Computed values

At the DFT-r2SCAN level, Mn2TaTi4V3 in Amm2, No. 38 shows a cell volume V (20 atoms) of 290.2 Å³.
According to HSE12s, AsIn6N2P2Sb in P1, No. 1 has a volume of the unit cell (Z = 1) of 278.5 Å³ and a volume per atom of 23.21 Å³.
At the r²SCAN+rVV10 level, CaB2SnO6 in R-3c shows a conventional cell volume (hexagonal axes, Z = 6) of 659.3 Å³.
According to DFT (LDA), AlSc2 in P63/mmc, No. 194 has a volume of the conventional unit cell (Z = 2) of 119.4 Å³ and a volume per atom of 19.89 Å³.
At the MACE-MPA-0 (machine-learned potential) level, BNi2Rh3Ti3 in P-62m, No. 189 shows a volume of the conventional unit cell (9 atoms) of 116.0 Å³.
According to PET-OMat-S (machine-learned potential), TiCrCSi in R3m has a volume of the unit cell (hexagonal axes) of 143.3 Å³, a number of formula units Z of 3 and a volume per atom of 11.94 Å³.
At the DFT-PBEsol level, Y2C3N6 in C2/m shows a unit cell volume of 274.6 Å³ and a number of atoms in the cell of 22.
According to AM05, AgCu3Rh2 in P4/mmm, No. 123 has a volume of the conventional unit cell of 77.99 Å³, a number of atoms in the cell of 6 and a volume per atom of 13.00 Å³.
At the PET-OMat-S (machine-learned potential) level, Mn5Fe2Ni3 in P4/mmm shows a unit cell volume (Z = 1) of 119.8 Å³.
At the DFT-r2SCAN level, LaNi2Sn2 in I4/mmm shows a volume of the unit cell of 609.3 Å³ and a number of formula units Z of 6.
According to DFT-r2SCAN, N3Sr2Ta in C2/c, No. 15 has a unit cell volume (48 atoms) of 853.9 Å³.
At the DFT-PBEsol level, GaNiO3 in R-3, No. 148 (remark: not the ground state) shows a conventional cell volume (hexagonal axes) of 280.5 Å³ and a number of atoms in the cell of 30.
At the DFT-HSE06 level, AgLiO6Ta2 in R3, No. 146 shows a unit-cell volume (hexagonal axes, Z = 3) of 347.4 Å³.
At the optB88-vdW level, PW in P-6m2, No. 187 shows a volume of the unit cell of 29.56 Å³, a number of atoms in the cell of 2 and a volume per atom of 14.78 Å³.
At the DFT-r2SCAN level, RuSiTi in Ima2, No. 46 shows a unit cell volume (36 atoms) of 507.6 Å³.
According to PET-OMAD-S (machine-learned potential), delafossite AgLuO2 has a cell volume V (hexagonal axes, Z = 3) of 183.8 Å³.
According to r²SCAN+rVV10, MoRu3Y2 in P63/mmc, No. 194 has a unit cell volume (Z = 2) of 215.0 Å³.
At the r²SCAN+rVV10 level, Cs3S2Te2V in Fmm2, No. 42 shows a unit cell volume of 1306 Å³ and a number of atoms in the cell of 32.
According to DFT-r2SCAN, Cu5Pt in Cm, No. 8 has a conventional cell volume (12 atoms) of 146.8 Å³.
According to DFT-r2SCAN, Al4CoNi2 in R-3m, No. 166 has a cell volume V (hexagonal axes, 21 atoms) of 302.2 Å³ and a volume per atom of 14.39 Å³.
According to DFT-PBE, Li2NbO6Ta in R3, No. 146 has a conventional cell volume (hexagonal axes) of 327.1 Å³ and a number of formula units Z of 3.
At the r²SCAN+U level, LiPtCrO4 in P4122 shows a cell volume of 301.8 Å³ and a number of formula units Z of 4.
At the DFT-r2SCAN level, RuAl8 in I4/mmm shows a conventional cell volume of 273.8 Å³ and a number of atoms in the cell of 18.
According to DFT-PBE, bcc Ti has a conventional cell volume (2 atoms) of 34.49 Å³.
According to DFT-HSE06, I3K2Na in Immm, No. 71 has a unit cell volume (12 atoms) of 500.9 Å³.
At the r²SCAN+rVV10 level, Fe2O7P2 in C2/m, No. 12 shows a unit cell volume (Z = 2) of 239.0 Å³.
According to r²SCAN+SOC, YAgSSe in Cmm2 has a unit cell volume of 371.0 Å³ and a number of atoms in the cell of 16.
At the DFT-PBEsol level, NbGe2 in P6222 shows a volume of the conventional unit cell (9 atoms) of 142.6 Å³.
According to DFT (LDA), FeSi-type GaPd has a cell volume (Z = 4) of 113.0 Å³.
At the DFT-r2SCAN level, AuCa2Cu3Ge4 in P-4m2, No. 115 shows a unit-cell volume of 179.8 Å³ and a number of atoms in the cell of 10.
According to DFT-PBEsol, NbSi8Ti3 in Cm, No. 8 has a unit cell volume of 338.3 Å³, a number of formula units Z of 2 and a volume per atom of 14.10 Å³.
At the rVV10 level, A15 GaV3 shows a unit cell volume of 110.6 Å³ and a number of formula units Z of 2.